First-principles data

triclinic H4POBr (P1, No. 1) was studied in HSE06+D3, where its volume of the unit cell (Z = 1) equals 101.4 Å³. hexagonal Hf4N2AsSb (P-6m2, No. 187) was studied in HSE06, where its volume of the unit cell equals 127.7 Å³, its number of formula units Z equals 1 and its volume per atom equals 15.96 Å³. Within r2SCAN, monoclinic Ni4Zr (C2/m, No. 12) is found to have a volume of the unit cell (30 atoms) of 376.2 Å³. orthorhombic SnSi2CGe2 (Imm2, No. 44) was studied in PBE, where its volume of the unit cell (Z = 2) equals 237.4 Å³. NdFeO3 (Pnma) was studied in vdW-DF3-opt2, where its volume of the unit cell equals 236.2 Å³ and its number of formula units Z equals 4. tetragonal RuSrO4 (I41/a, No. 88) was studied in r2SCAN, where its volume of the unit cell equals 349.9 Å³ and its number of atoms in the cell equals 24. tetragonal Pb3SnO4 (I4mm, No. 107) was studied in rev-vdW-DF2, where its volume of the unit cell (16 atoms) equals 316.9 Å³. orthorhombic ZrGeTe4 (Cmc21, No. 36) was studied in PBE, where its volume of the unit cell equals 772.8 Å³ and its number of atoms in the cell equals 24.